Simulation summary

| Compound | Symmetry | Case | lab value | Functional | Remark | Result |
|---|---|---|---|---|---|---|
| cubic LaS(100) grown on orthorhombic La3TaO7(001) | - | - | - | r²SCAN+rVV10 | - | shortest interatomic distance across the interface 2.32 Å; interface dipole -0.386 eV |
| BaVO2(PO4) | P21/c | - | - | r2SCAN meta-GGA | - | E_hull 0.0 meV per atom; cohesive energy of the solid 5.84 eV atom⁻¹; mass per unit volume 4.21 g/cc |
| Y4SnPS2 | P2/m | - | - | r2SCAN meta-GGA | - | stiffness coefficient c46 18.2 GPa |
| La3KCs2Te6 | C2/m, no. 12 | - | - | r2SCAN meta-GGA | - | static k value 12.2 |
| VCsAt3 | P6_3/mmc, no. 194 | - | - | r²SCAN+rVV10 | - | electron mass m* in the basal (ab) plane 2.4 m0; m_e* along c 3.5 m0 |
| rhombohedral BaSiF6(11-20) grown on rhombohedral TlErS2(0001) | - | - | - | r²SCAN+rVV10 | - | ideal work of separation 0.17 J/m2; shortest interatomic distance across the interface 3.04 Å; interface dipole 0.01 eV |
| Fe2Ca3O5Cl2 | I4/mmm, no. 139 | - | - | r²SCAN+U+rVV10 | - | mean net atomic charge of Ca from Bader analysis 1.61 e; mean net atomic charge of Fe from Bader analysis 1.84 e; mean net atomic charge of O from Bader analysis -1.38 e; mean net atomic charge of Cl from Bader analysis -0.82 e |
| Zn4Pd4Sr3 | I-43m, no. 217 | - | - | r2SCAN meta-GGA | - | EFG V_zz (Sr) -8.98 ×10²¹ V/m²; asymmetry parameter of the electric field gradient at Sr 0.00; magnitude of the Sr quadrupole coupling constant 66.2 MHz; highest nuclear quadrupole resonance frequency of strontium 11.0 MHz; EFG V_zz (Pd) -6.28 ×10²¹ V/m²; asymmetry parameter of the electric field gradient at Pd 0.00 |
| Al3Au2Mg2 | C2/m, no. 12 | - | - | r2SCAN meta-GGA | - | ε′(633 nm) -9.6; imaginary permittivity ε″ at 633 nm 24 |
| amorphous 72.4Al2O3·27.6ZrO2 | - | - | - | r²SCAN+rVV10 | a learned potential made the glass | dens. 3.67 g/cc |
| iridium disulphide (IrS2) | Pnma, no. 62 | free carriers (electrons) | - | HSE06 with spin–orbit coupling | - | Seebeck coefficient at 300 K and a carrier concentration of 1e+18 cm⁻³ -535 uV/K; Seebeck coefficient at 300 K and a carrier concentration of 1e+19 cm⁻³ -337 uV/K; Seebeck coefficient at 300 K and a carrier concentration of 1e+20 cm⁻³ -147 uV/K; Seebeck coefficient at 300 K and a carrier concentration of 1e+21 cm⁻³ -75 uV/K |
| EuWO4 | I41/a | - | a = 5.411, c = 11.936 Å (scheelite type) | r²SCAN0 | - | unit-cell edge length a 5.410 Å; lattice constant c 11.862 Å |
| Rh4Mg4Y3 | Immm, no. 71 | - | - | r2SCAN meta-GGA | - | Fermi-level DOS projected onto Y 4d orbitals (per eV per Y atom) 0.48; Fermi-level DOS projected onto Rh 4d orbitals (per eV per Rh atom) 0.25 |
| chalcopyrite zinc tin diarsenide | - | valence-band holes | - | r²SCAN with spin–orbit coupling | The undoped crystal's own electrons and holes change the coefficient by 10 μV/K or more up to 10¹⁸ per cm³ at 600 K and up to 10¹⁹ at 900 K, and the second set's often at heavier doping and lower temperature too. Those values, of which some even have their sign reversed, hang on the gap, and on giving electrons and holes the same relaxation time. r2SCAN usually makes a gap too narrow. HSE06 gives these bands a gap of 0.71 eV | Seebeck coefficient at 900 K and a carrier concentration of 1e+18 cm⁻³ -72 uV/K; Seebeck coefficient at 900 K and a carrier concentration of 1e+19 cm⁻³ 323 uV/K; Seebeck coefficient at 900 K and a carrier concentration of 1e+20 cm⁻³ 240 uV/K; Seebeck coefficient at 900 K and a carrier concentration of 1e+21 cm⁻³ 103 uV/K |
| YFePdGe2 | I-4m2 | - | - | r2SCAN meta-GGA | - | total magnetic moment per atom 0.00 Bohr magnetons per atom |
| CrTiS4 | C2/m | - | - | r²SCAN+rVV10 | - | monolayer total magnetic moment 2.17 μB per formula unit; overall nucleus-to-nucleus thickness of the 2D sheet 2.87 Å; interlayer spacing in the crystal 5.63 Å; closest atomic contact between neighboring layers 3.39 Å |